Formula & Space group & System & Method & Remark & Result \\
\hline
MgFeIrO6 & P-31c & - & r2SCAN+U & - & V$_{zz}$ at the Mg nucleus 0.08 ×10²¹ V/m²; asymmetry parameter of the electric field gradient at Mg 0.00; asymmetry parameter of the electric field gradient at Fe 0.00 \\
ZnO & - & diffusion of the $\mathrm{S_{O}}$-$\mathrm{V_{O}}$ complex, charge state 0 & r2SCAN & In r2SCAN, at the highest saddle, a mostly filled level lies 0.18 eV above the host's conduction edge, so with that method's gap the defect may not hold this charge there & 2D migration barrier in the (0 0 1) plane 2.69 eV; highest saddle-point energy for solute jumps 2.22 eV; upper bound on the 3D migration barrier 2.84 eV \\
K2GeS6O21 & P-3 & - & r2SCAN & - & average net Bader charge per K atom 0.93 e; average net Bader charge per Ge atom 2.67 e; average net Bader charge per S atom 3.98 e; average net Bader charge per O atom -1.35 e \\
NaPuF$_4$ & P4/mmm & - & r2SCAN+U & - & computed minimum vertical gap between the valence and conduction bands 2.01 eV; computed fundamental gap including spin–orbit effects 1.83 eV \\
MgP6N12H4 & Cmce & - & r2SCAN & - & highest lattice vibrational frequency 3413 cm⁻¹; highest longitudinal-optic mode frequency at the Brillouin zone centre 3395 cm⁻¹; DOS-weighted average phonon frequency ω$_{av}$ 804 cm⁻¹; Debye characteristic temperature from the first moment of the phonon spectrum 1543 K; width of the largest phonon bandgap 1981 cm⁻¹; zero-point vibrational energy 149.6 meV per atom \\
PbIBr & Pnma & Tl on Pb's site, in the growth that favours it most & r2SCAN+rVV10 with HSE06 band edges & - & midgap formation energy 0.67 eV \\
LaCrOS$_2$ & Pnma & - & r2SCAN & - & E$_{form}$ -2.3 eV/atom \\
AgZn$_3$InS$_5$ & P1 & CB electrons & HSE06 + SOC & - & S (300 K, doping 1e+18 cm⁻³) -290 μV K⁻¹; S (300 K, doping 1e+19 cm⁻³) -118 μV K⁻¹; S (300 K, doping 1e+20 cm⁻³) -31 μV K⁻¹ \\